Within PET-MAD-S 1.6+D3(BJ) (machine-learned potential), rhombohedral ZrTi₃S₈ in R3̄m is found to have a conventional cell volume (hexagonal axes, 36 atoms) of 736.8 Å³.
monoclinic Sc₃B₄C in C2 was studied in r²SCAN, where its conventional cell volume equals 678.4 Å³ and its number of atoms in the cell equals 64.
rhombohedral NSO₃F₃ in R3 was studied in r2SCAN+D4, where its conventional cell volume (hexagonal axes, Z = 3) equals 336.5 Å³ and its volume per atom equals 14.02 Å³.
Within PBE, orthorhombic TiAu₃Al₈ in C222 is found to have a conventional cell volume of 436.3 Å³, a number of formula units Z of 2 and a volume per atom of 18.18 Å³.
orthorhombic CsSmGeSe₄ in P2₁2₁2₁ was studied in PBE, where its conventional cell volume equals 928.8 Å³ and its number of formula units Z equals 4.
Within r²SCAN, trigonal HfZrO in P3̄1m is found to have a conventional cell volume of 280.3 Å³ and a number of atoms in the cell of 18.
Within r²SCAN, hexagonal BaYSi₄N₇ in P6₃mc is found to have a conventional cell volume of 313.8 Å³ and a number of atoms in the cell of 26.
monoclinic Sr₁₅CaNb₈O₂₄N₈ in Cm was studied in r²SCAN, where its conventional cell volume equals 1650 Å³, its number of formula units Z equals 2 and its volume per atom equals 14.73 Å³.
Within r2SCAN+rVV10, monoclinic Rb₂Al₂Sb₃ in C2/m is found to have a conventional cell volume of 948.6 Å³, a number of atoms in the cell of 28 and a volume per atom of 33.88 Å³.
Within r2SCAN+D3(BJ)-ATM, tetragonal C₄H₁₂F₂CuN₂₀ in P4nc is found to have a conventional cell volume (78 atoms) of 701.9 Å³.
Within PBE, TiWNi2Si4 in P2/m is found to have a conventional cell volume of 107.5 Å³ and a number of formula units Z of 1.
Within r²SCAN, rhombohedral ErAl₃Ge₃ in R3̄ is found to have a conventional cell volume (hexagonal axes) of 903.4 Å³ and a number of formula units Z of 6.
Within vdW-DF-C09, LaAu5 in F-43m is found to have a conventional cell volume of 471.4 Å³ and a number of formula units Z of 4.
Within r2SCAN+U, Al3CrO6 in P-1 is found to have a conventional cell volume (20 atoms) of 176.4 Å³ and a volume per atom of 8.820 Å³.
RbTlZn2P2 in P-3m1 was studied in r²SCAN, where its conventional cell volume (Z = 1) equals 148.8 Å³.
Within r2SCAN+rVV10, TaOF3 in Cmcm is found to have a conventional cell volume (20 atoms) of 255.6 Å³.
MnP-type ZrTe was studied in LDA, where its conventional cell volume (Z = 4) equals 188.0 Å³.
monoclinic Sc₂WN₄ in P2₁/m was studied in r²SCAN, where its conventional cell volume equals 200.9 Å³ and its number of atoms in the cell equals 14.
Mg2CdGe3O6 in Cm was studied in MACE-MPA-0 (machine-learned potential), where its conventional cell volume equals 382.2 Å³ and its number of formula units Z equals 2.
Cs2CaHgF6 in R3 was studied in r²SCAN, where its conventional cell volume (hexagonal axes) equals 636.9 Å³ and its number of formula units Z equals 3.
Within LDA, simple cubic As is found to have a conventional cell volume (1 atom) of 19.19 Å³.
Within r2SCAN+U, Sr3V2P2O6 in C2/m is found to have a conventional cell volume (Z = 2) of 431.3 Å³.
trigonal Ca₂RuZn₆ in P3̄m1 was studied in LDA, where its conventional cell volume (9 atoms) equals 151.4 Å³ and its volume per atom equals 16.83 Å³.
Within r²SCAN, Ca6Pd2AuN in P21/c is found to have a conventional cell volume of 499.6 Å³ and a number of formula units Z of 2.
Within LDA, tetragonal GaAl₃As₄ in P4̄m2 is found to have a conventional cell volume (8 atoms) of 178.4 Å³.
tetragonal LaCuAl₂Ga in I4mm was studied in MACE-MPA-0 (machine-learned potential), where its conventional cell volume (Z = 2) equals 195.6 Å³ and its volume per atom equals 19.56 Å³.
Within MACE-MPA-0+D3(BJ) (machine-learned potential), CdI2-type HfSe₂ is found to have a conventional cell volume (3 atoms) of 71.74 Å³.
rhombohedral Ag₂HfMoO₆ in R3̄ was studied in PBE, where its conventional cell volume (hexagonal axes) equals 374.0 Å³, its number of formula units Z equals 3 and its volume per atom equals 12.47 Å³.
Within r2SCAN+D4, Hg5O4I2 in P-1 is found to have a conventional cell volume (Z = 1) of 275.6 Å³.
MoSi2-type OsAl₂ was studied in r2SCAN+rVV10, where its conventional cell volume equals 82.38 Å³, its number of formula units Z equals 2 and its volume per atom equals 13.73 Å³.
orthorhombic Mg₄La₂Zn₃Hg in Amm2 was studied in PET-OMat-S (machine-learned potential), where its conventional cell volume equals 476.6 Å³ and its number of formula units Z equals 2.
tetragonal Ni₂AuCd in P4/mmm was studied in r²SCAN, where its conventional cell volume (4 atoms) equals 56.86 Å³.